Simulation summary

Task: estimate the HSE06 result for BaYGa3O7 [Cmm2].
Answer: calculated band gap 5.04 eV

Q: What does HSE06 give for Pb3Cu8ZnO8 [C2]?
A: The largest principal value of the lattice thermal conductivity tensor at 300 K (HSE06, phonon BTE) is 3.05 W/(m·K).

Q: What does r2SCAN give for Cs2TlBiF6 [Fm-3m]?
A: The electron effective mass is 0.59 mₑ.

Task: estimate the r2SCAN result for ordered Ba0.5Ca0.5Pd2In [P-6m2].
Answer: real part of the relative permittivity at 633 nm -3.0 and imaginary part of the relative permittivity at 633 nm 8.1

Q: What does HSE12 give for a Zr atom occupying a Ca lattice site (ZrCa) in CaTi3Bi4 [Fmmm] (site fraction 1/4)?
A: The average DOS within approximately ±0.4 eV of the Fermi level is 0.287 states/eV per atom.

Task: estimate the r2SCAN+U shifted to the HSE06 gap result for CaV(AsO4)2 [C2/m].
Answer: refractive index for 589 nm light polarised parallel to the b-axis 1.91, refractive index at 589 nm at 16° to the c axis 1.93 and n (λ = 589 nm, E at 19° to a) 2.03

Task: estimate the r2SCAN result for SrCu5Al7 [Imm2].
Answer: C11 193 GPa, C12 59.0 GPa, C13 51.6 GPa, C22 218 GPa, C23 33.7 GPa and C33 231 GPa

Q: What does r2SCAN give for IrAsP [P21/c]?
A: The C44 is 114 GPa, the C55 is 109 GPa, the C66 is 132 GPa, the C15 is 18.1 GPa, the C25 is -22.0 GPa and the C35 is -29.0 GPa.

Q: What does PBEsol give for Ba3NBi [P63/mmc] (constrained to the Ba3NSb lattice)?
A: The calculated band gap is 0.68 eV.

Q: What does HSE06 give for YSc2GaC [P4/mmm]?
A: The elastic stiffness coefficient c33 is 231.2 GPa, the elastic stiffness coefficient c44 is 74.98 GPa, the Voigt-Reuss-Hill Poisson ratio ν_VRH is 0.163, the polycrystalline longitudinal sound velocity is 6.963 km s⁻¹, the polycrystalline transverse sound velocity is 4.418 km s⁻¹ and the θD^el is 537.6 K.

Task: estimate the r2SCAN result for La2MgPtO6 [R-3].
Answer: bulk modulus K 163 GPa

Q: What does PBEsol with the coupling to phonons give for Sr10Sb4O3 [I4/mmm]?
A: The linear specific heat coefficient is 26.35 mJ/(mol K²).

Task: estimate the r2SCAN+rVV10 result for FeC6H2O4N2·2H2O [P-1].
Answer: rms atomic displacement of iron per Cartesian direction at 0 K 0.049 angstrom, rms atomic displacement of carbon per Cartesian direction at 0 K 0.059 angstrom, rms atomic displacement of oxygen per Cartesian direction at 0 K 0.070 angstrom, rms atomic displacement of nitrogen per Cartesian direction at 0 K 0.058 angstrom and rms atomic displacement of hydrogen per Cartesian direction at 0 K 0.134 angstrom

Q: What does r2SCAN with spin–orbit coupling give for Rb2CdSnTe4 [I-42m]?
A: The valence-band spin splitting is 0.00 meV, the spin splitting of the conduction band is 0.00 meV and the spin-splitting coefficient αCB is 0.11 eV Å.

Task: estimate the r2SCAN+U result for Na3MoF6 [P21/c].
Answer: E_hull 0.0 meV/atom and D_calc 3.53 g/cm³

Q: What does PBEsol give for ordered Ge0.125Si0.875C [F-43m]?
A: The bulk modulus K is 217 GPa.

Task: estimate the HSE06 result for KZnBr3·2H2O [P21/c].
Answer: calculated Eg (direct) 5.14 eV, bandgap calculated with spin–orbit coupling (SOC) 4.99 eV and calculated direct band gap with SOC 4.99 eV

Q: What does HSE06 give for baddeleyite-type titania?
A: The electronic contribution to the dielectric constant is 6.08, the optical index n is 2.47, the Δn is 0.107, the sub-gap reflectivity R is 0.179 and the electronic polarizability αe is 4.36 Å³ per formula unit.
As measured, TiO2 (anatase, I41/amd) has a refractive index of 2.55 (in air). As measured, TiO2 (rutile, P42/mnm) has an electronic permittivity of 7.3 (square of refractive index) and a size of the birefringence of 0.287 (at 589 nm).

Q: What does r2SCAN+rVV10 give for Cs2MgBr4 [P21/m]?
A: The V/N is 38.2 Å3/atom.

Task: estimate the r2SCAN+rVV10 result for the (100) surface of beta-TeO2 [Pbca] (ending in Te over O).
Answer: filled surface-state position with respect to the VB maximum 0.15 eV and scalar surface stress ½ Tr f (positive if tensile) -0.4 N/m

Task: estimate the r2SCAN result for BaY2GeN4 [Cmcm].
Answer: ΔEf -1.26 eV atom⁻¹

Task: estimate the r2SCAN shifted to the HSE06 gap result for Fr2KGa3F12 [R-3m].
Answer: ordinary index no at 589 nm (E ⊥ c) 1.48 and refractive index along the c axis at 589 nm 1.49

Q: What does rev-vdW-DF2 give for Zr7Se12 [P-31m]?
A: The D_calc is 5.77 g/cm³, the energy relative to the most stable decomposition products is 14 meV/atom and the N(EF) is 0.46 per eV per atom.

Task: estimate the r2SCAN+rVV10 result for C11H13N5 [C2/c].
Answer: electron effective mass 1.80 mₑ

Task: estimate the TM result for FeIr3 [I4/mmm].
Answer: V/N 13.5 Å3/atom

Task: estimate the r2SCAN+U result for VO [Pmmn].
Answer: rms atomic displacement of vanadium per Cartesian direction at 298 K 0.059 angstrom and rms atomic displacement of oxygen per Cartesian direction at 298 K 0.067 angstrom

Task: estimate the r2SCAN result for Ca5Ag2Au2 [Cmce].
Answer: plasma energy 3.11 eV, vF,rms 4.37 ×10⁵ m/s, ρλ 23.8 ×10⁻¹⁶ Ω m², minimum plasma energy ħω_p 2.89 eV, plasma frequency along the direction where it is highest 3.51 eV and ρλ product along the best axis 19.2 ×10⁻¹⁶ Ω m²

Q: What does r2SCAN give for Y5PtIn4 [P4/mmm]?
A: The worst-axis resistivity scaling figure of merit ρ0 × λ is 27.1 ×10⁻¹⁶ Ω m² and the degree of transport spin polarisation is -1 %.

Q: What does r2SCAN give for InAlN2 [Pna21]?
A: The frequency of the strongest IR mode is 547 cm⁻¹, the band strength A of the most intense IR absorption is 588 km/mol, the infrared intensity sum is 4001 km/mol and the ωLO,max is 801 cm⁻¹.

Q: What does r2SCAN give for MgNbGe [P4/nmm]?
A: The V/N is 18.7 Å3/atom.

Q: What does r2SCAN+rVV10 give for Si0.93O0.07 glass (ρ = 2.329 g/cm³) (remark: a learned potential made the glass)?
A: The tensile modulus is 113.564 GPa, the mean number of nearest neighbours is 3.853, the average bond length d_avg is 2.302 angstrom, the formation energy is -0.032 eV atom⁻¹ and the P is 0.721 GPa.

Task: estimate the r2SCAN result for AgIn4Sn [Fddd].
Answer: principal component of the electric field gradient at the tin site -4.38 ×10²¹ V/m² and EFG asymmetry parameter η at the Sn site 0.49